YTiGe [P4/nmm] was studied in r2SCAN meta-GGA, where its energy above hull (E_hull) equals 0.0 meV per atom, its cohesive energy of the solid equals 5.04 eV/atom, its DOS at E_F equals 0.37 per eV per atom, its bare Sommerfeld coefficient equals 2.58 mJ/(mol K²) and its crystal density equals 5.50 g/cm³.
hexagonal V2PtPdGa2 intermetallic [P-6m2, No. 187] was studied in PBEsol+DMFT (remark: not the ground state), where its Sommerfeld coefficient γ equals 28.218 mJ/(mol K²).
Within r2SCAN meta-GGA, hexagonal CaYRh4Sn2 intermetallic [P-6m2, No. 187] is found to have an energy above hull (E_hull) of 59 meV per atom, a cohesive energy of the solid of 4.97 eV/atom, a DOS at E_F of 0.61 per eV per atom, a bare Sommerfeld coefficient of 11.44 mJ/(mol K²), a crystal density of 8.20 g/cm³ and a formation energy per atom including spin-orbit coupling of -0.653 eV/atom.
orthorhombic Sc3RhZn2 intermetallic [Cmmm, No. 65] was studied in r2SCAN meta-GGA, where its energy above hull (E_hull) equals 11 meV per atom, its cohesive energy of the solid equals 4.03 eV/atom, its DOS at E_F equals 0.58 per eV per atom, its bare Sommerfeld coefficient equals 8.28 mJ/(mol K²) and its crystal density equals 5.73 g/cm³.
cubic TaCr intermetallic [Pm-3m, No. 221] was studied in PET-OMAD-S (machine-learned potential), where its directionally averaged linear coefficient of thermal expansion (CTE) at 300 K equals 8.148 ×10⁻⁶ K⁻¹, its thermodynamic Grüneisen parameter γ_th at 300 K equals 1.899, its molar heat capacity at constant pressure and 300 K equals 47.12 J/(mol K) and its S_298.15 equals 61.72 J/(mol K).
amorphous Fe56Co24B20 (at.%) was studied in r2SCAN meta-GGA (remark: a learned potential made the glass), where its S_vib(300 K) equals 3.02 k_B per atom and its zero-point energy equals 48.3 meV per atom.
tetragonal niobium nickel arsenide (Nb4NiAs) [P4/mcc, No. 124] was studied in PBEsol+DMFT, where its Sommerfeld coefficient γ equals 13.536 mJ/(mol K²).
Within r2SCAN meta-GGA, tetragonal Hf2MnZn intermetallic [P4/mmm, No. 123] is found to have an energy above hull (E_hull) of 96 meV per atom, a cohesive energy of the solid of 4.47 eV/atom, a DOS at E_F of 0.73 per eV per atom, a bare Sommerfeld coefficient of 6.88 mJ/(mol K²), a crystal density of 11.11 g/cm³ and a formation energy per atom including spin-orbit coupling of -0.117 eV/atom.
Within r2SCAN meta-GGA, tetragonal strontium nickel palladium germanide (SrNiPdGe2) [I-4m2, No. 119] is found to have an energy above hull (E_hull) of 33 meV per atom, a cohesive energy of the solid of 4.26 eV/atom, a DOS at E_F of 0.59 per eV per atom, a bare Sommerfeld coefficient of 6.95 mJ/(mol K²) and a crystal density of 7.00 g/cm³.
MgIn2Sn [P4mm] was studied in r2SCAN meta-GGA, where its cohesive energy of the solid equals 2.46 eV/atom, its DOS at E_F equals 0.42 per eV per atom, its bare Sommerfeld coefficient equals 4.00 mJ/(mol K²), its crystal density equals 6.18 g/cm³ and its formation energy per atom including spin-orbit coupling equals -0.017 eV/atom.
Within r2SCAN meta-GGA, hexagonal neodymium palladium arsenide (NdPdAs) [P63/mmc, No. 194] is found to have an energy above hull (E_hull) of 0.0 meV per atom, a DOS at E_F of 0.28 per eV per atom, a bare Sommerfeld coefficient of 1.95 mJ/(mol K²) and a crystal density of 8.39 g/cm³.
Within PBEsol+DMFT, tetragonal Sc3Pd2Ag intermetallic [P4/mmm, No. 123] is found to have a Sommerfeld coefficient γ of 10.404 mJ/(mol K²).
Within r2SCAN meta-GGA, orthorhombic potassium trithionate (K2S3O6) [Pnma, No. 62] is found to have a C_V at 50 K of 69 J/(mol K), a C_V at 100 K of 118 J/(mol K), a C_V at 200 K of 168 J/(mol K), a C_V at 298 K of 197 J/(mol K), a C_V at 600 K of 242 J/(mol K) and a C_V at 1000 K of 261 J/(mol K).
Within r2SCAN meta-GGA, tetragonal WMo6 intermetallic [I4/mmm, No. 139] is found to have an energy above hull (E_hull) of 3 meV per atom, a cohesive energy of the solid of 5.96 eV/atom, a DOS at E_F of 0.56 per eV per atom, a bare Sommerfeld coefficient of 9.24 mJ/(mol K²), a crystal density of 11.49 g/cm³ and a formation energy per atom including spin-orbit coupling of 0.004 eV/atom.
Within r2SCAN meta-GGA, rhombohedral potassium nitrate (KNO3) [R3m, No. 160] is found to have a phonon entropy at 50 K of 17.0 J/(mol K), a phonon entropy at 100 K of 50.0 J/(mol K), a phonon entropy at 200 K of 96.0 J/(mol K), a phonon entropy at 298 K of 127.5 J/(mol K), a phonon entropy at 600 K of 193.5 J/(mol K) and a phonon entropy at 1000 K of 250.5 J/(mol K). In experiments on KNO3 (niter, Pnma), the standard entropy is 31.81 cal/(mol K) (298.15 K).
Within r2SCAN+U, monoclinic Sr2NiTeO6 [P21/c, No. 14] is found to have a phonon entropy at 50 K of 15 J/(mol K), a phonon entropy at 100 K of 58 J/(mol K), a phonon entropy at 200 K of 148 J/(mol K), a phonon entropy at 298 K of 220 J/(mol K), a phonon entropy at 600 K of 373 J/(mol K) and a phonon entropy at 1000 K of 495 J/(mol K).
cubic silver palladium oxide (AgPd2O4) [Fd-3m, No. 227] was studied in r2SCAN meta-GGA, where its energy above hull (E_hull) equals 77 meV per atom, its cohesive energy of the solid equals 3.60 eV/atom, its DOS at E_F equals 0.27 per eV per atom, its bare Sommerfeld coefficient equals 4.55 mJ/(mol K²) and its crystal density equals 7.20 g/cm³.
Within r2SCAN meta-GGA, orthorhombic Y3Pt3In2Sn intermetallic [Amm2, No. 38] is found to have an energy above hull (E_hull) of 0.0 meV per atom, a cohesive energy of the solid of 5.31 eV/atom, a DOS at E_F of 0.47 per eV per atom, a bare Sommerfeld coefficient of 10.08 mJ/(mol K²), a crystal density of 10.23 g/cm³ and a formation energy per atom including spin-orbit coupling of -1.137 eV/atom.
triclinic barium hexafluoroarsenate (Ba(AsF6)2) [P1, No. 1] was studied in r2SCAN+rVV10, where its C_V at 50 K equals 80 J/(mol K), its C_V at 100 K equals 142 J/(mol K), its C_V at 200 K equals 237 J/(mol K), its C_V at 298 K equals 291 J/(mol K), its C_V at 600 K equals 348 J/(mol K) and its C_V at 1000 K equals 364 J/(mol K).
orthorhombic SrMn3(PO4)3 [Imma, No. 74] was studied in r2SCAN+U, where its phonon entropy at 50 K equals 19 J/(mol K), its phonon entropy at 100 K equals 82 J/(mol K), its phonon entropy at 200 K equals 217 J/(mol K), its phonon entropy at 298 K equals 332 J/(mol K), its phonon entropy at 600 K equals 593 J/(mol K) and its phonon entropy at 1000 K equals 815 J/(mol K).
Within GGA-PBEsol, tetragonal ZrOSe [P4/nmm, No. 129] is found to have a wavenumber of the lowest-lying optical phonon at the Brillouin zone centre (negative if imaginary) of 148.3 cm-1, a directionally averaged linear coefficient of thermal expansion (CTE) at 300 K of 8.917 ×10⁻⁶ K⁻¹, an α_⊥c(300 K) of 7.942 ×10⁻⁶ K⁻¹, a CTE ∥ c at 300 K of 10.87 ×10⁻⁶ K⁻¹, a thermodynamic Grüneisen parameter γ_th at 300 K of 1.760 and a molar heat capacity at constant pressure and 300 K of 64.92 J/(mol K).
Within r2SCAN meta-GGA, tetragonal LaY2Mg5 intermetallic [I4/mmm, No. 139] is found to have an energy above hull (E_hull) of 18 meV per atom, a cohesive energy of the solid of 2.70 eV/atom, a DOS at E_F of 0.66 per eV per atom, a bare Sommerfeld coefficient of 12.48 mJ/(mol K²) and a crystal density of 3.34 g/cm³.
Within r2SCAN meta-GGA, tetragonal Sr2Cu3O4Br2 [I4/mmm, No. 139] is found to have a C_V at 50 K of 72 J/(mol K), a C_V at 100 K of 144 J/(mol K), a C_V at 200 K of 210 J/(mol K), a C_V at 298 K of 239 J/(mol K), a C_V at 600 K of 264 J/(mol K) and a C_V at 1000 K of 271 J/(mol K).
Within PBEsol+DMFT, PdPtCu2O4 [P2/m] is found to have a Sommerfeld coefficient γ of 35.672 mJ/(mol K²).